Compound; Space group; Case; Method; Remark; Surface ionization energy [eV]
zinc manganese sulfide (Zn4MnS5); Cm; (010) slab, outermost layer Zn4MnS5, subsurface Zn4MnS5, from the bulk band edges; r2SCAN; -; 6.12
Te2SeO7; Pmn21; (010) surface, ending in O over Se, 2 O and O, from the bulk band edges; r2SCAN+rVV10; -; 8.37
barium magnesium hafnium selenide (Ba2MgHfSe5); Cmc2_1; (010) slab, outermost layer a half layer of Se, subsurface Mg, from the bulk band edges; r2SCAN+rVV10; -; 6.12
SmMoO4F(010) slab; P2_1/c; outermost layer O, subsurface O, from the bulk band edges; r2SCAN; 4f levels left out; 9.11
Cd2SiO4; Fddd; (001) surface, 8.9 Å film; r2SCAN+D3(BJ)-ATM; -; 6.91
ScVO2(SeO3)2(001) slab; P2_1/c; outermost layer O2Se, subsurface O, from the bulk band edges; HSE06; -; 7.83
potassium tetrafluoroargentate(100) slab; I4/mcm; outermost layer 2 F, subsurface KAg, from the bulk band edges; HSE06; -; 9.77
CdGaSbS(01-18) slab; R3m; outermost layer GaSb, subsurface CdS, from the bulk band edges; HSE06; -; 4.99
NaSmS2; R-3m; (10-14) surface; r2SCAN; 4f levels left out; 5.30
SrNiO3; R32; (10-11) surface, no spin; r2SCAN+U+rVV10; -; 4.65
LiEu4(CN2)3I3(10-10) slab; P6_3/mmc; outermost layer I, subsurface 2 Eu, from the bulk band edges; HSE06; -; 3.13
Cs2GeCl6; Fm-3m; (111) surface, ending in Cs over 3 Cl, from the bulk band edges; r2SCAN+rVV10; -; 6.80
K2ReOCl5; Pnma; (001) surface, ending in Cl over O, Cl and Cl, from the bulk band edges; r2SCAN+rVV10; -; 5.63
Rb3BP2(110) slab; C2/c; outermost layer RbP, subsurface Rb, from the bulk band edges; HSE06; -; 3.20
ordered ZnTe0.2Se0.8(01-120) slab; R3m; outermost layer Zn5TeSe4, subsurface Zn5TeSe4, from the bulk band edges; HSE06; -; 5.40
anti-K2NiF4-type Ba4As2O(101) slab; -; outermost layer a half layer of BaO, subsurface Ba, from the bulk band edges; HSE06; -; 2.31